r²SCAN run on (112)-oriented Dy₂Ni₂Sn surface (space group Immm) finished: r2SCAN molecular adsorption energy of N₂ = -1.03 eV